{"formula": "La2IrCuSb4", "sg": "P-4m2", "xc": "PBE", "unit cell volume [Å³]": 204.4, "number of atoms in the cell": 8}
{"formula": "monoclinic LuScHf2Ge8", "sg": "Cm, no. 8", "xc": "r2SCAN", "unit cell volume [Å³]": 442.5, "number of formula units Z": 2}
{"formula": "rhombohedral Sn3Si2", "sg": "R-3m, no. 166", "xc": "r2SCAN", "volume of the conventional unit cell (hexagonal axes) [Å³]": 861.4, "number of formula units Z": 6, "volume per atom [Å³]": 28.71}
{"formula": "tetragonal VAl8", "sg": "I4/mmm, no. 139", "xc": "r2SCAN", "remark": "doubtful", "volume of the unit cell [Å³]": 280.8, "number of atoms in the cell": 18, "volume per atom [Å³]": 15.60}